ScAl4Bi4 (Pm) | r2SCAN+rVV10 | volume 25 Å³/atom
Ag2ZnMnO4 (P2/m) | r2SCAN+U (remark: without scattering by spins) | lattice thermal conductivity along a at 300 K by the Boltzmann equation in r2SCAN+U 7.34 W/(m K) | lattice thermal conductivity along b at 300 K by the Boltzmann equation in r2SCAN+U 13.60 W/(m K) | lattice thermal conductivity along c at 300 K by the Boltzmann equation in r2SCAN+U 19.36 W/(m K) | lattice thermal conductivity in its best direction at 300 K by the Boltzmann equation in r2SCAN+U 20.10 W/(m K) | mean lattice thermal conductivity with one isotope of each element at 300 K by the Boltzmann equation in r2SCAN+U 13.85 W/(m K)
In6BrCl5 (No. 12) | r2SCAN+rVV10 | volume 30 Å³/atom
Rb2Cd2PoO6 (C2/m) | r2SCAN+SOC | valence spin splitting 0.00 meV | valence spin splitting coefficient α 0.00 eV Å | conduction spin splitting 0.00 meV | conduction spin splitting coefficient α 0.00 eV Å
AuCu2Pd (No. 123) | r2SCAN | states at the Fermi level 0.26 per eV per atom
PdMg2Sr2 (No. 15) | r2SCAN | elastic constant (C46) 2.5 GPa
BiCa3Sb (No. 59) | r2SCAN+SOC (remark: The undoped crystal's own electrons and holes change the coefficient by 10 μV/K or more up to 10¹⁸ per cm³ at 600 K and up to 10¹⁹ at 900 K, and the second set's often at heavier doping and lower temperature too. Those values hang on the gap, and on giving electrons and holes the same relaxation time. r2SCAN usually makes a gap too narrow) | undoped Seebeck coefficient (a, 600 K) -223 μV/K | undoped Seebeck coefficient (a, 900 K) -209 μV/K | undoped Seebeck coefficient (b, 600 K) 641 μV/K | undoped Seebeck coefficient (b, 900 K) 456 μV/K | undoped Seebeck coefficient (c, 600 K) -432 μV/K | undoped Seebeck coefficient (c, 900 K) -383 μV/K
YZr4Ru5 (R-3m) | r2SCAN | bulk modulus 173 GPa
Ir4CoV5 (No. 123) | r2SCAN+SOC | spin magnetisation 0.18 T
BaZnPF (P4/nmm) | HSE06+D3 | computed least direct gap 1.22 eV | computed band gap with spin-orbit coupling 1.19 eV | density 5.38 g/cm³ | energy above competing phases -8 meV/atom
Sr5Se4S (No. 139), at 300 K | r2SCAN+rVV10 | lattice thermal conductivity (a) 12 W/(m K) | lattice thermal conductivity (b) 12 W/(m K) | lattice thermal conductivity (c) 7.6 W/(m K)
(Al2O3)0.399(TiO2)0.406(HfO2)0.196 glass | r2SCAN+rVV10 (remark: a learned potential made the glass) | Cahill-Pohl minimum thermal conductivity at 300 K 1.3 W/(m K) | Cahill-Pohl minimum thermal conductivity at high temperature 1.5 W/(m K) | longitudinal speed of sound 6.53 km/s | transverse speed of sound 3.58 km/s
CoZnF6 (No. 148), at 300 K | r2SCAN+U | lattice thermal conductivity within one 100 nm grain (a) 3.8 W/(m K) | lattice thermal conductivity within one 100 nm grain (b) 3.8 W/(m K) | lattice thermal conductivity within one 100 nm grain (c) 5.0 W/(m K)
zirconium diselenide (ZrSe2) (No. 122) | r2SCAN (remark: without LO-TO splitting) | highest zone-center phonon 268 cm-1
Ir2Sc2O7(211) slab (No. 227) | r2SCAN | surface energy 1.7 J/m2
Zn3La7 (No. 12) | r2SCAN | permittivity at 633 nm (ε1) -13 | permittivity at 633 nm (ε2) 26
C9H14N4NiS4 (No. 2) | r2SCAN+rVV10 | formation energy 0.0 eV/atom
ScYGe2O7 (No. 5), free carriers (electrons) | r2SCAN+SOC | Seebeck coefficient at 600 K (doping 1e+18 per cm³) -492 μV/K | Seebeck coefficient at 600 K (doping 1e+19 per cm³) -297 μV/K | Seebeck coefficient at 600 K (doping 1e+20 per cm³) -124 μV/K
perovskite strontium hafnium sulfide (No. 62), Na-on-Sr substitution | r2SCAN, against HSE06's band edges | defect's donor level, below the conduction-band bottom 1.87 eV | dopant acceptor level above the valence-band top 0.45 eV | defect's deepest level, from the nearer band edge 0.45 eV
F-43m ScAuSn (110) with a P42/nmc ZrO2 (100) overlayer | r2SCAN+rVV10 with HSE06 band edges | valence offset (film less substrate) -4.91 eV | conduction offset (film less substrate) 0.62 eV
CaGeO3 (I41/a), (001) surface | r2SCAN (remark: may be polar) | surface energy 1.4 J/m2
InZnNO (No. 26) | r2SCAN | lowest optical phonon at the zone centre (negative if imaginary) 78.54 cm⁻¹
MgLi3Ir8Ge4 (No. 139) | LDA | density of states within about 0.4 eV of the Fermi level 0.241 states/eV per atom
VO2 (I4/m), (101) surface, 8.1 Å film | r2SCAN | surface energy 0.8 J/m2
CoCu3 (No. 71) | r2SCAN | formation energy 0.2 eV/atom
Ba4Bi2O (I4mm) | r2SCAN+SOC (remark: The undoped crystal's own electrons and holes change the coefficient by 10 μV/K or more up to 10¹⁸ per cm³ at 600 K and up to 10¹⁹ at 900 K, and the second set's often at heavier doping and lower temperature too. Those values hang on the gap, and on giving electrons and holes the same relaxation time. r2SCAN usually makes a gap too narrow. HSE06 gives these bands a gap of 0.49 eV) | undoped conductivity over relaxation time (a, 300 K) 0.0011 ×10¹⁸ per Ω m s | undoped conductivity over relaxation time (a, 600 K) 0.10 ×10¹⁸ per Ω m s | undoped conductivity over relaxation time (a, 900 K) 0.59 ×10¹⁸ per Ω m s | undoped conductivity over relaxation time (c, 300 K) 0.00012 ×10¹⁸ per Ω m s | undoped conductivity over relaxation time (c, 600 K) 0.012 ×10¹⁸ per Ω m s | undoped conductivity over relaxation time (c, 900 K) 0.067 ×10¹⁸ per Ω m s
Nd3Cu3Sb4 (I-43d), gap: HSE06, wavelength: 589, thickness: 500 | r2SCAN (remark: 4f levels left out) | computed Kane energy of the transition across the least direct gap 0.21 eV
Ba2RbTeO6 (No. 14) | r2SCAN | formation energy -2.0 eV/atom
Co3Mn2Si (No. 164) | r2SCAN | density 7.863 g/cm³ | mean distance to the nearest neighbour 2.420 Å | lattice constant a 3.966 Å | lattice constant c 4.880 Å | mean distance from the Si site to its 8 nearest neighbours 2.430 Å
gray As (R-3m), +4.5% uniaxial strain along [11-20] | r2SCAN+D3(BJ) | computed band gap 0.0 eV [observed: unstrained As (amorphous): band gap = 1.18 eV (300 K)]
BeHgMgS3 (Imm2) | r2SCAN | density 4.431 g/cm³ | mean distance to the nearest neighbour 2.320 Å | lattice constant a 3.794 Å | lattice constant b 3.822 Å | lattice constant c 17.06 Å | mean distance from the Mg site to its 4 nearest neighbours 2.419 Å
PtS (P42/mmc) | PET-OMat-S (machine-learned potential) | lowest optical phonon at the zone centre (negative if imaginary) 106.7 cm⁻¹